DFT results

At the PBE level, Ca3PtO (Pm-3m) shows a volumetric mass density of 5.29 g cm⁻³, an energy above the lowest-energy combination of other phases of 128 meV atom⁻¹, an energy of cohesion of 4.39 eV per atom and a density of states at the Fermi level of 0.40 per eV per atom.

According to r2SCAN, LaOs3Al2 (P6/mmm) has a volumetric mass density of 11.93 g cm⁻³, an energy above the lowest-energy combination of other phases of 114 meV atom⁻¹, an energy of cohesion of 6.18 eV per atom and a density of states at the Fermi level of 0.69 per eV per atom.

According to PBE, Ca3PbN (Pm-3m) has a volumetric mass density of 4.72 g cm⁻³, an energy of cohesion of 3.54 eV per atom and a density of states at the Fermi level of 0.86 per eV per atom.

According to r2SCAN, CsK3HgS2 (P3m1) has a volumetric mass density of 3.02 g cm⁻³, an energy above the lowest-energy combination of other phases of 75 meV atom⁻¹ and an energy of cohesion of 2.39 eV per atom.

According to r2SCAN, L21 ScNi$_{2}$Ga has a volumetric mass density of 7.18 g cm⁻³, an energy above the lowest-energy combination of other phases of 17 meV atom⁻¹, an energy of cohesion of 4.60 eV per atom and a density of states at the Fermi level of 0.57 per eV per atom.

At the r2SCAN level, Ba4Pb3O10 (I4/mmm) shows a volumetric mass density of 7.84 g cm⁻³, an energy above the lowest-energy combination of other phases of 10 meV atom⁻¹, an energy of cohesion of 4.68 eV per atom and a density of states at the Fermi level of 0.02 per eV per atom.

According to r2SCAN+U, LiCrTcO$_{4}$ (Imm2, orthorhombic) has a volumetric mass density of 5.03 g cm⁻³ and an energy above the lowest-energy combination of other phases of 1 meV atom⁻¹.

According to r2SCAN+U, FeCl$_{2}$ (C2/m, monoclinic) has a volumetric mass density of 3.06 g cm⁻³ and an energy above the lowest-energy combination of other phases of -245 meV atom⁻¹. In experiments on FeCl2 (CdCl2 type, R-3m), the density is 3.16 g/cm³ (artificial material).

At the PBEsol level, antifluorite K2O (Fm-3m) shows a volumetric mass density of 2.447 g cm⁻³, an average nearest-neighbor distance ⟨d$_{NN}$⟩ of 2.748 angstrom, a lattice constant a of 6.347 angstrom and an average of the 4 shortest interatomic distances from the K site of 2.748 angstrom. In experiments on K2O (Fm-3m), the density is 2.3 g/cm³ (298 K) and a = 6.453 Å (fluorite or antifluorite).

At the r2SCAN+rVV10 level, RbAgP (P63/mmc) shows a volumetric mass density of 4.56 g cm⁻³, an energy above the lowest-energy combination of other phases of 226 meV atom⁻¹, an energy of cohesion of 2.68 eV per atom and a density of states at the Fermi level of 0.59 per eV per atom.

At the r2SCAN level, VNiRu$_{3}$Be$_{3}$ (R$\bar{3}$m, rhombohedral) shows a volumetric mass density of 8.28 g cm⁻³, an energy of cohesion of 5.24 eV per atom and a density of states at the Fermi level of 0.64 per eV per atom.

According to r2SCAN+rVV10, PbS (Pnma, orthorhombic) has a volumetric mass density of 7.58 g cm⁻³, an energy above the lowest-energy combination of other phases of 14 meV atom⁻¹ and an energy of cohesion of 3.75 eV per atom. Measurements on PbS (Fm-3m) find a cohesive energy of 574.2 kJ/mol, or 2.976 eV per atom (298.15 K, atomisation enthalpy at 298 K). Measurements on PbS (galena, Fm-3m) find a density of 7.6 g/cm³.

At the r2SCAN level, Ba2Ca3Cu4HgO10 (P4/mmm) shows a volumetric mass density of 5.91 g cm⁻³, an energy above the lowest-energy combination of other phases of 2 meV atom⁻¹ and an energy of cohesion of 4.67 eV per atom.

According to r2SCAN, Th$_{7}$Si$_{3}$ (P6$_{3}$mc, hexagonal) has a volumetric mass density of 10.01 g cm⁻³, an energy of cohesion of 5.96 eV per atom and a density of states at the Fermi level of 1.231 per eV per atom.

According to r2SCAN, BaZrF$_{6}$ (Cmme, orthorhombic) has a volumetric mass density of 4.74 g cm⁻³, an energy above the lowest-energy combination of other phases of 9 meV atom⁻¹ and an energy of cohesion of 5.79 eV per atom.

At the r2SCAN level, Li$_{5}$Ni$_{2}$N$_{3}$ (C2/m, monoclinic) shows a volumetric mass density of 2.64 g cm⁻³, an energy above the lowest-energy combination of other phases of 90 meV atom⁻¹ and an energy of cohesion of 3.47 eV per atom.